| Crystal | Space group | Method | Band gap by r2SCANh [eV] | Excess of the least direct gap over the band gap by r2SCANh [eV] |
|---|---|---|---|---|
| CoNbBr6 | C2 | r2SCANh | 1.22 | 0.04 |